- Pb₂NiWO₆ (Fm3̄m, No. 225): r2SCAN magnetic moment 0.00 μB per formula unit
- Tl₂PaWO₆ (Fm3̄m, No. 225): r2SCAN total spin moment 1.0 μB/formula unit
- MnVO₄ (Cmcm, No. 63): r2SCAN+U total spin moment per formula unit 0.00 μB
- barium monoferrite (BaFe₂S₄): r2SCAN total spin moment 0.00 μB/formula unit
- RaIrPtO₆ (P312, No. 149): PBEsol (remark: another spin order may be lower) total spin moment per formula unit 1.00 μB
- Sc2PtZn (Fm-3m): r2SCAN total magnetic moment 0.00 μB per formula unit
- Ba₄MnRe₂O₁₂ (R3̄m, No. 166): r2SCAN total magnetic moment 0.00 μB per formula unit
- Ni2TiAl (Fm-3m): r2SCANh total magnetic moment per formula unit 0.61 μB
- β-LaSc3(BO3)4 (R32): r2SCAN+U magnetic moment 0.00 μB/formula unit
- CuCl2 (P-1): r2SCAN+rVV10 magnetic moment per formula unit 0.00 μB
- LuOI (P4/nmm, No. 129): r2SCAN+D4 total magnetic moment 0.00 μB per formula unit
- luzonite-type In₃GaAs₄ (P4̄3m, No. 215): HSE06+D3 total magnetic moment per formula unit 0.00 μB
- Y₂BeB₂O₇ (P4̄2₁m, No. 113): r2SCAN magnetic moment per formula unit 0.00 μB
- calcite-type VBO₃ (R3̄c, No. 167): AM05 total magnetic moment per formula unit 2.0 μB
- MgVO3 (Cmcm): r2SCAN-L (remark: other calculations of this phase find no net moment) magnetic moment per formula unit 1.0 μB
- Pd₄H₃ (R3̄m, No. 166): PBEsol net magnetic moment 0.00 μB/formula unit
- CdZn4S5 (I-4): r2SCAN magnetic moment 0.00 μB per formula unit
- SrNi₂F₆ (P3̄1m, No. 162): r2SCAN+rVV10 magnetic moment 4.00 μB per formula unit
- FeAlMoO₆ (Immm, No. 71): PBE total magnetic moment 0.00 μB per formula unit
- GdCd2 (P6/mmm): HSE06 magnetic moment 7.68 μB per formula unit
- Ba3BiO5 (C2): r2SCAN+rVV10 total spin moment per formula unit 0.00 μB
- CaBe(CO₃)₂ (P4̄2₁m, No. 113): r2SCAN total spin moment per formula unit 0.00 μB
- Gd₄P₂Se₃ (Immm, No. 71): PBE total spin moment per formula unit 0.00 μB
- MnIr₂Al₄ (R3̄m, No. 166): BEEF-vdW net moment m per formula unit 3.16 μ_B
- Ge₃SbTe₂ (P3m1, No. 156): r2SCAN net magnetic moment 0.00 μB/formula unit
- Li2WO3(TeO3) (P31c): r2SCAN+rVV10 magnetic moment 0.00 μB/formula unit
- CsFeRuAs₂ (Pmma, No. 51): r2SCAN magnetic moment per formula unit 0.00 μB
- Al₄TiO₈ (C2/m, No. 12): r2SCAN magnetic moment 0.00 μB per formula unit
- VPd₅Si (P4/mmm, No. 123): r2SCAN+D3(BJ)-ATM (remark: another spin order may be lower) total magnetic moment 1.63 μB per formula unit
- Na2CrCl4 (Ibam): r2SCAN+U total spin moment 0.00 μB per formula unit
- Li₂PdF₆ (P3̄1m, No. 162): r2SCAN+rVV10 magnetic moment 0.00 μB per formula unit
- YSc2Mg2 (Cmcm): r2SCAN (remark: the magnetic order is undecided) total magnetic moment 1.28 μB per formula unit